Calculated properties

When LaC9 (P6/mmm) is calculated with r²SCAN+rVV10, the modulus of elasticity in shear is 92 GPa and the Young's modulus (Y) is 229 GPa.
We ran r²SCAN with HSE06 band edges on a sulfur vacancy in Cd3BeS4 (I-42m, No. 121) and found that its (0/+2) transition level above the valence band is 1.18 eV and its (0/+2) transition level below the conduction band is 1.53 eV.
We ran r²SCAN on ordered In0.5Ga0.5P0.25As0.75 (R3m, No. 160) (+3% (10-10) biaxial strain, out-of-plane dimension fixed) and found that its wavenumber of the lowest-lying optical phonon at the Brillouin zone centre (negative if imaginary) is 41.32 cm-1.
When S on F's site in SrSbS2F (P-1) (site 2i at 0.0 0.25 1.0) is calculated with r²SCAN+rVV10 with HSE06 band edges (remark: further charges may be stable), the photoluminescence linewidth at room temperature for recombination of a valence-band hole with the defect in charge state -1 is 0.37 eV.
When La2Pt3AlSi4 (P-4m2, No. 115) is calculated with r²SCAN, the L* value is 73, the CIE 1976 a* coordinate is 0.00, the b* value is 0.00 and the CIELAB chroma C* is 1.
When Zr2Pd2InAs (I-42d, No. 122) is calculated with r²SCAN, the harmonic mean of the directional hole effective masses is 0.645 m0, the Hill shear modulus is 53.06 GPa, the isotropic Young's modulus in the Voigt–Reuss–Hill (VRH) scheme is 140.1 GPa, the elastic stiffness c11 is 186.4 GPa and the elastic stiffness c12 is 99.43 GPa.
We ran diffusion Monte Carlo on cohesion (with LDA's fixed nodes) on ScSbO3 (R-3, No. 148) and found that its atomisation energy per atom calculated with diffusion QMC is 5.55 eV/atom.
When a lanthanum substitutional on calcium in fluorite calcium fluoride is calculated with HSE06 (remark: the host may rearrange around La_Ca(-2); some electrons of La_Ca(-2) may be the host's own; a lower state of La_Ca(-2) may be missing), the total spin moment for q = -2 is 1 Bohr magnetons.
We ran r²SCAN+rVV10 with HSE06 band edges on Sn on As's site in LaAs2 (P21/c) (site 4e at 0.28 0.62 0.45) and found that its unpaired-electron count n_unp at a net charge of 0 is 1 and its unpaired-electron count n_unp at a net charge of -1 is 0.00.
When La6Ni6P17 (I-43m, No. 217) is calculated with r²SCAN, the La-projected ⟨ω_ph⟩ is 104 cm-1, the Ni-projected ⟨ω_ph⟩ is 208 cm-1 and the P-projected ⟨ω_ph⟩ is 298 cm-1.
We ran the RPA on formation and cohesion (on r²SCAN's orbitals) on YNiBi (Pnma, No. 62) and found that its cohesive energy in the random-phase approximation is 4.35 eV/atom and its random-phase-approximation (RPA) formation energy is -0.67 eV/atom.
We ran r²SCAN+rVV10 on C20H16Br2 (P-1) and found that its NN C–H separation is 1.08 angstrom, its nearest-neighbour spacing d(C–C) is 1.38 angstrom and its NN C–Br separation is 2.00 angstrom.